[DFT-r2SCAN] orthorhombic Be1 Cs1 F3 in No. 62: cell volume V (Z = 4) = 365.4 Å³
[vdW-DF2] Li4CaN2 in I41/amd: unit cell volume = 368.2 Å³, number of formula units Z = 4
[DFT-PBEsol] orthorhombic Ni3 Zr1 in No. 69: cell volume (16 atoms) = 203.0 Å³, volume per atom = 12.69 Å³
[SevenNet-l3i5 (machine-learned potential)] rhombohedral Ca1 Cu1 F6 in No. 148: volume of the unit cell (hexagonal axes, Z = 3) = 336.4 Å³
[r2SCAN+rVV10] cubic ordered Cs₀.₇₅K₀.₂₅I in No. 221: unit cell volume = 430.9 Å³, number of atoms in the cell = 8
[DFT-r2SCAN] orthorhombic Ni1 Si1 U1 in No. 62: volume of the unit cell (Z = 4) = 201.5 Å³
[DFT-PBEsol] Cs2BaGe2Te4 in C2/m: conventional cell volume = 684.3 Å³, number of formula units Z = 2
[DFT-PBEsol] monoclinic Co2 Lu1 Si2 Zr1 in No. 11: conventional cell volume = 177.4 Å³, number of formula units Z = 2
[PET-OMat-S (machine-learned potential)] W2Ag in P-3m1: volume of the unit cell (3 atoms) = 49.34 Å³
[DFT-r2SCAN] NdBe2BN3H in Ama2: cell volume (32 atoms) = 310.4 Å³, volume per atom = 9.700 Å³
[HSE03] hexagonal Ag1 Co2 Cu1 O4 in No. 187: conventional cell volume = 82.85 Å³, number of formula units Z = 1
[DFT-PBEsol] trigonal Co2 Ni1 Si4 Ti2 in No. 156: unit-cell volume (9 atoms) = 123.0 Å³
[SevenNet-l3i5 (machine-learned potential)] Cu3Ag in Pmm2: cell volume (Z = 1) = 53.79 Å³
[RPBE+D3] trigonal Cl3 Cs2 Na1 in No. 164: unit cell volume = 231.1 Å³, number of formula units Z = 1
[r2SCAN+U] orthorhombic Ge1 Mn1 O4 in No. 31: conventional cell volume (12 atoms) = 111.5 Å³, volume per atom = 9.290 Å³
[DFT-r2SCAN] trigonal C8 Pb1 Sn1 Ti7 V2 in No. 156: unit cell volume = 224.2 Å³, number of atoms in the cell = 19
[SevenNet-0 (machine-learned potential)] tetragonal ordered InAs₀.₄Sb₀.₆ in No. 119: volume of the unit cell = 673.2 Å³, number of atoms in the cell = 20
[DFT-PBEsol] AgAlB4 in P6/mmm: volume of the unit cell = 55.52 Å³, number of formula units Z = 1
[MACE-MPA-0 (machine-learned potential)] CoNiP in P4/nmm: cell volume V = 65.22 Å³, number of formula units Z = 2
[WC] rhombohedral Cd1 Ge1 O3 in No. 167: unit-cell volume (hexagonal axes, 30 atoms) = 317.9 Å³
[DFT-PBEsol] rhombohedral Bi: unit cell volume (hexagonal axes, 6 atoms) = 206.0 Å³
[vdW-DF-cx] tetragonal Mo1 Pt2 Zn1 in No. 123: cell volume V (Z = 1) = 58.20 Å³, volume per atom = 14.55 Å³
[PET-OMat-S (machine-learned potential)] cubic Bi1 S1 Y2 in No. 227: unit cell volume = 1678 Å³, number of atoms in the cell = 64, volume per atom = 26.22 Å³
[DFT-r2SCAN] Ca4AuCd3 in P4/mmm: unit cell volume (8 atoms) = 212.8 Å³
[DFT-r2SCAN] K9Rh2O9 in P1: cell volume V (20 atoms) = 377.2 Å³, volume per atom = 18.86 Å³
[EAM (force field)] FeCoPt2 in Pmmm: volume of the conventional unit cell = 51.38 Å³, number of atoms in the cell = 4
[DFT-PBE] tetragonal Nb2 O5 in No. 139: cell volume V = 268.8 Å³, number of formula units Z = 2, volume per atom = 19.20 Å³
[DFT-r2SCAN] orthorhombic Au1 Ga2 La1 in No. 63: volume of the conventional unit cell (Z = 4) = 353.0 Å³
[DFT-r2SCAN] monoclinic Nb4 Sn1 Ta1 in No. 12: unit cell volume (12 atoms) = 223.8 Å³
[DFT-r2SCAN] hexagonal Nb12 P7 in No. 174: unit-cell volume (Z = 1) = 298.7 Å³
[DFT-r2SCAN] orthorhombic Ca1 Mg1 O4 Zn2 in No. 36: unit cell volume (32 atoms) = 417.0 Å³
[r2SCAN+rVV10] trigonal Bi1 Cd1 Cl6 Cs1 in No. 149: cell volume (Z = 1) = 316.1 Å³